Crystal  Symmetry  Method  Result
La₃Rh₉Sn₃Si₂  P-62m  r²SCAN  La 5d PDOS at E_F (states/eV/La atom) 0.18; La 4f PDOS at E_F (states/eV/La atom) 0.016; Rh 4d PDOS at E_F (states/eV/Rh atom) 0.19; Sn 5s PDOS at E_F (states/eV/Sn atom) 0.033; Sn 5p PDOS at E_F (states/eV/Sn atom) 0.13; Si 3p PDOS at E_F (states/eV/Si atom) 0.12
CrIr₅P  P4/mmm  r²SCAN  Cr 3d PDOS at E_F (states/eV/Cr atom) 0.70; Ir 5d PDOS at E_F (states/eV/Ir atom) 0.51; P 3p PDOS at E_F (states/eV/P atom) 0.089
YbAgSi  P-62m  r²SCAN  Yb 5d PDOS at E_F (states/eV/Yb atom) 0.46; Yb 4f PDOS at E_F (states/eV/Yb atom) 3.84; Ag 4d PDOS at E_F (states/eV/Ag atom) 0.12; Si 3p PDOS at E_F (states/eV/Si atom) 0.69
L21 ScCu₂Al  -  r²SCAN  Sc 3d PDOS at E_F (states/eV/Sc atom) 0.69; Cu 3d PDOS at E_F (states/eV/Cu atom) 0.11; Al 3p PDOS at E_F (states/eV/Al atom) 0.33
Ir₂HfGa  P4/mmm  r²SCAN  Ir 5d PDOS at E_F (states/eV/Ir atom) 0.25; Hf 5d PDOS at E_F (states/eV/Hf atom) 0.21; Ga 4s PDOS at E_F (states/eV/Ga atom) 0.12; Ga 4p PDOS at E_F (states/eV/Ga atom) 0.11
CaY₂Zn₂  P4/mbm  r²SCAN  Ca 3d PDOS at E_F (states/eV/Ca atom) 0.59; Y 4d PDOS at E_F (states/eV/Y atom) 1.28; Zn 3d PDOS at E_F (states/eV/Zn atom) 0.012
BaMg2Ag2Sn2  R-3m  r²SCAN  Ba 5d PDOS at E_F (states/eV/Ba atom) 0.62; Ag 4d PDOS at E_F (states/eV/Ag atom) 0.033; Sn 5s PDOS at E_F (states/eV/Sn atom) 0.009; Sn 5p PDOS at E_F (states/eV/Sn atom) 0.36
BiIn₂SnSe₄  P2/m  r2SCAN+rVV10  Se 4p PDOS at E_F (states/eV/Se atom) 0.24
Ca6InGa  I4/mmm  r²SCAN  Ca 3d PDOS at E_F (states/eV/Ca atom) 0.61; In 5s PDOS at E_F (states/eV/In atom) 0.050; In 5p PDOS at E_F (states/eV/In atom) 0.58; Ga 4s PDOS at E_F (states/eV/Ga atom) 0.044; Ga 4p PDOS at E_F (states/eV/Ga atom) 0.68
Ag₆SnSb  Pmm2  r²SCAN  Ag 4d PDOS at E_F (states/eV/Ag atom) 0.041; Sn 5s PDOS at E_F (states/eV/Sn atom) 0.033; Sn 5p PDOS at E_F (states/eV/Sn atom) 0.55; Sb 5s PDOS at E_F (states/eV/Sb atom) 0.026; Sb 5p PDOS at E_F (states/eV/Sb atom) 0.44
Ba2Nd2Co4O11  P2/m  r2SCAN+U  Ba 5d PDOS at E_F (states/eV/Ba atom) 0.003; Nd 5d PDOS at E_F (states/eV/Nd atom) 0.009; Co 3d PDOS at E_F (states/eV/Co atom) 0.17; O 2p PDOS at E_F (states/eV/O atom) 0.11
Sr₃MgRh₃  Cmcm  r²SCAN  Sr 4d PDOS at E_F (states/eV/Sr atom) 0.18; Rh 4d PDOS at E_F (states/eV/Rh atom) 0.52
BaIrIn₃  Pnma  r²SCAN  Ba 5d PDOS at E_F (states/eV/Ba atom) 0.54; Ir 5d PDOS at E_F (states/eV/Ir atom) 0.57; In 5s PDOS at E_F (states/eV/In atom) 0.054; In 5p PDOS at E_F (states/eV/In atom) 0.41
V₁₁Ga  Immm  r²SCAN  V 3d PDOS at E_F (states/eV/V atom) 1.15; Ga 4s PDOS at E_F (states/eV/Ga atom) 0.039; Ga 4p PDOS at E_F (states/eV/Ga atom) 0.25
Zr₂Se  C2/m  r²SCAN  Zr 4d PDOS at E_F (states/eV/Zr atom) 1.03; Se 4p PDOS at E_F (states/eV/Se atom) 0.095
Dy₃Rh₃Ga₈  Immm  r²SCAN  Dy 5d PDOS at E_F (states/eV/Dy atom) 0.58; Rh 4d PDOS at E_F (states/eV/Rh atom) 0.70; Ga 4s PDOS at E_F (states/eV/Ga atom) 0.031; Ga 4p PDOS at E_F (states/eV/Ga atom) 0.34